## niobium (Nb), +1.5% biaxial strain in the (001) plane, other dimensions held
DFT (PBEsol) results
(ρλ)_ab: 3.952 10⁻¹⁶ Ω m²
bulk resistivity × MFP, c direction: 3.881 10⁻¹⁶ Ω m²
⟨σ_∥⟩ (tension positive): 5.745 GPa

## palladium ditelluride (PdTe2) (#164), +1.6% biaxial strain in the (0001) plane
r2SCAN meta-GGA results
(ρλ)_ab: 13.68 10⁻¹⁶ Ω m²
bulk resistivity × MFP, c direction: 16.35 10⁻¹⁶ Ω m²
strain energy: 4.900 meV/atom
⟨σ_∥⟩ (tension positive): 1.965 GPa

## NiAs-type SnCu (#194), at 4 GPa
r2SCAN meta-GGA results
(ρλ)_ab: 8.572 10⁻¹⁶ Ω m²
bulk resistivity × MFP, c direction: 10.36 10⁻¹⁶ Ω m²

## AgCuRu (#156), on the lattice of AgCuAl
r2SCAN meta-GGA results
(ρλ)_ab: 6.188 10⁻¹⁶ Ω m²
bulk resistivity × MFP, c direction: 10.94 10⁻¹⁶ Ω m²

## hcp zirconium, -1% biaxial strain in the (0001) plane
DFT (PBEsol) results
(ρλ)_ab: 14.35 10⁻¹⁶ Ω m²
bulk resistivity × MFP, c direction: 8.864 10⁻¹⁶ Ω m²
strain energy: 2.051 meV/atom
⟨σ_∥⟩ (tension positive): -1.538 GPa

## Ti2Cd (#139), +1.6% biaxial strain in the (001) plane
r2SCAN meta-GGA results
(ρλ)_ab: 18.34 10⁻¹⁶ Ω m²
bulk resistivity × MFP, c direction: 28.76 10⁻¹⁶ Ω m²
strain energy: 4.930 meV/atom
⟨σ_∥⟩ (tension positive): 2.598 GPa

## gamma-titanium aluminide (#123), at 5 GPa
DFT (PBEsol) results
(ρλ)_ab: 7.704 10⁻¹⁶ Ω m²
bulk resistivity × MFP, c direction: 9.827 10⁻¹⁶ Ω m²

## alpha-titanium
r2SCAN meta-GGA results
(ρλ)_ab: 13.08 10⁻¹⁶ Ω m²
bulk resistivity × MFP, c direction: 10.48 10⁻¹⁶ Ω m²

## TaCoCuAl (P4mm)
r2SCAN meta-GGA results
(ρλ)_ab: 8.890 10⁻¹⁶ Ω m²
bulk resistivity × MFP, c direction: 28.06 10⁻¹⁶ Ω m²

## titanium nitride (TiN), +2% uniaxial strain along [111], other dimensions held
RPBE results
(ρλ)_ab: 6.125 10⁻¹⁶ Ω m²
bulk resistivity × MFP, c direction: 6.457 10⁻¹⁶ Ω m²
strain energy: 5.437 meV/atom
σ (uniaxial, tension positive): 9.180 GPa

## rock-salt scandium monosulfide, +1% biaxial strain in the (111) plane
RPBE results
(ρλ)_ab: 9.077 10⁻¹⁶ Ω m²
bulk resistivity × MFP, c direction: 9.132 10⁻¹⁶ Ω m²
strain energy: 1.428 meV/atom
⟨σ_∥⟩ (tension positive): 1.305 GPa

## MoTaW2 (#99), on the lattice of TiTaW2
DFT (PBEsol) results
(ρλ)_ab: 8.374 10⁻¹⁶ Ω m²
bulk resistivity × MFP, c direction: 8.774 10⁻¹⁶ Ω m²

## NbRh (P4/mmm)
DFT (PBE) results
(ρλ)_ab: 5.678 10⁻¹⁶ Ω m²
bulk resistivity × MFP, c direction: 5.540 10⁻¹⁶ Ω m²

## vanadium (V) (#229), +1.5% uniaxial strain along [001], other dimensions held
DFT (PBE) results
(ρλ)_ab: 3.519 10⁻¹⁶ Ω m²
bulk resistivity × MFP, c direction: 3.593 10⁻¹⁶ Ω m²
strain energy: 2.161 meV/atom
σ (uniaxial, tension positive): 3.640 GPa

## hexagonal nickel antimonide, +3% uniaxial strain along [0001]
r2SCAN meta-GGA results
(ρλ)_ab: 9.894 10⁻¹⁶ Ω m²
bulk resistivity × MFP, c direction: 10.24 10⁻¹⁶ Ω m²
strain energy: 6.663 meV/atom
σ (uniaxial, tension positive): 4.151 GPa

## NbRuRhAl (#99)
r2SCAN meta-GGA results
(ρλ)_ab: 10.34 10⁻¹⁶ Ω m²
bulk resistivity × MFP, c direction: 12.23 10⁻¹⁶ Ω m²